DFT results

Within PET-OMat-S (machine-learned potential), Pd5Ni in P4/mmm is found to have a volume of the conventional unit cell of 87.63 Å³, a number of atoms in the cell of 6 and a volume per atom of 14.60 Å³. Within DFT (r2SCAN), Te3 Tl2 in Pnma is found to have a volume of the conventional unit cell (20 atoms) of 717.8 Å³.